Simulation summary

## PbZn₄S₄Te (Imm2, no. 44)
GGA-PBEsol results
unit cell volume: 464.3 Å³
number of formula units Z: 2

## Zr3O2 (R-3c)
SevenNet-l3i5 (machine-learned potential) results
volume of the conventional unit cell (hexagonal axes): 436.9 Å³
number of formula units Z: 6
volume per atom: 14.56 Å³

## CsLaHfO4 (P4/nmm)
r²SCAN results
unit-cell volume (Z = 2): 242.9 Å³

## SrPbTi2O6 (I4mm)
GGA-PBEsol results
volume of the unit cell (Z = 2): 241.9 Å³